First-principles data

| compound | symmetry | method | result |
|---|---|---|---|
| ordered In0.25Ga0.5Al0.25 | R-3m | PET-MAD-S 1.6 (machine-learned potential) | lowest optical-branch frequency at the BZ center (negative for an imaginary mode) -31.29 cm-1 |
| Au2HgSiSe2Te2 | Fmm2 | PBEsol | formation energy from the elements -0.06 eV/atom |